Calculated properties

## Cr4InTlO9 (space group C2/m, no. 12)
PBE+U results
volume of the unit cell: 720.6 Å³
number of formula units Z: 4
volume per atom: 12.01 Å³

## YCdO2Br (space group P21/m, no. 11)
MACE-MPA-0 (machine-learned potential) results
conventional cell volume (10 atoms): 218.2 Å³

## WTeSe (space group C2/m)
PET-MAD-S 1.6+D3(BJ) (machine-learned potential) results
unit cell volume (24 atoms): 557.0 Å³
volume per atom: 23.21 Å³

## Al6OsReU4 (space group P-3m1, no. 164)
PET-OMat-S (machine-learned potential) results
conventional cell volume (12 atoms): 218.2 Å³

## B2 AgSc (space group Pm-3m, no. 221)
GGA-PBEsol results
unit cell volume (Z = 1): 38.64 Å³

## NiLaBN (space group P4/nmm, no. 129)
r²SCAN results
cell volume (8 atoms): 103.8 Å³

## Re2YSiC (space group Cmcm, no. 63)
GGA-PBE results
cell volume (20 atoms): 313.1 Å³
volume per atom: 15.65 Å³

## Fe3V (space group I4/mmm, no. 139)
r²SCAN results
remark: doubtful
volume of the conventional unit cell (8 atoms): 97.52 Å³

## Ge3C (space group Imm2, no. 44)
GFN1-xTB (tight binding) results
unit-cell volume: 291.0 Å³
number of atoms in the cell: 16

## ZnAg2GeSe4 (space group I-42m, no. 121)
PET-OMat-S (machine-learned potential) results
cell volume V: 411.9 Å³
number of atoms in the cell: 16

## pseudobrookite-type Ti2MgO5
r²SCAN results
unit cell volume: 363.2 Å³
number of atoms in the cell: 32
volume per atom: 11.35 Å³

## hexagonal NiTe
GGA-PBE results
volume of the conventional unit cell (4 atoms): 74.33 Å³